Simulation summary

formula, space group, system, theory, remark, result, experiment
SrSeO₄, "P2₁/c, #14", "barium incorporated on the strontium sublattice (Ba_Sr), host decomposition products as atomic reservoirs", r2SCAN with HSE06 band edges, further charges may be stable, formation energy with Fermi level in mid gap 0.35 eV, -
Ca₃LaIr₂, "C2/m, #12", -, DFT-r2SCAN, -, elastic constant (C44) 27.9 GPa; elastic constant (C55) 23.4 GPa; elastic constant (C66) 23.3 GPa; elastic constant (C15) 8.8 GPa; elastic constant (C25) 5.3 GPa; elastic constant (C35) 9.0 GPa, -
CaNiIr₂Al₄, "R3̄m, #166", -, DFT-r2SCAN, -, "electrons per atom (filled shells, Ni 3d) 8.9; band centre from the Fermi level (filled shells, Ni 3d) -2.58 eV; electrons per atom (filled shells, Ir 5d) 8.3; band centre from the Fermi level (filled shells, Ir 5d) -3.34 eV; electrons per atom (filled shells, Al 3p) 2.3; band centre from the Fermi level (filled shells, Al 3p) -3.98 eV", -
GeO₂, "P2₁/c, #14", in the unit cell of TiO₂, DFT-PBEsol, -, calculated smallest direct gap 1.188 eV, "unstrained GeO2 (rutile, P42/mnm): optical gap 5.35 eV (direct-allowed transition)"
ordered Ca₂Mg₀.₅Zn₀.₅, "P4/mmm, #123", -, DFT-r2SCAN, -, width of hyperbolic range 0.00 eV; mean interband ε2 from 800 to 2500 nm 23, -
Ti₂Pt₂Cu, "P4/mbm, #127", -, DFT-r2SCAN, -, mean interband ε2 from 800 to 2500 nm 36, -
Li₂GeO₃, "Cmc2₁, #36", -, DFT-r2SCAN, -, gap slope with pressure 39.6 meV/GPa; calculated gap slope with log volume -2.99 eV; calculated least direct gap slope with log volume -2.13 eV; hydrostatic bulk modulus 75.6 GPa, -
SrCu₂AgSb₂, "P3̄m1, #164", -, DFT-r2SCAN, -, resistivity times mean free path along worst axis 44.0 ×10⁻¹⁶ Ω m², -
ZrICl₂, "Cmcm, #63", -, r2SCAN+rVV10, -, formation energy -1.8 eV per atom, -
NiHfBr₆, "P3̄1c, #163", -, r2SCAN+rVV10, -, exfoliation energy 13.0 meV/Å²; exfoliation energy without the dispersion term 2.22 meV/Å², -
La2MgSnO6, P21/c, -, PBE0, -, volume 13 Å³ per atom, -
Sn₂O(SO₄), "P4̄2₁c, #114", -, r2SCAN shifted to the HSE06 gap, -, refractive index at long wavelengths 1.89; electronic permittivity 3.59; refractive index at 589 nm 1.95; birefringence at long wavelengths 0.008; birefringence at 589 nm 0.011; Abbe number 25, -